## CaMnF6 (space group R-3, rhombohedral), element: Li
r2SCAN+U results
average Li intercalation voltage: 4.26 V
Li insertion capacity: 124 mAh/g